Simulation summary

- Sr₂PtGa₃ (space group Fmmm): DFT (r2SCAN) N_4d(EF) of Sr in states/(eV·Sr atom) 0.42, N_5d(EF) of Pt in states/(eV·Pt atom) 0.22, N_4s(EF) of Ga in states/(eV·Ga atom) 0.058, N_4p(EF) of Ga in states/(eV·Ga atom) 0.62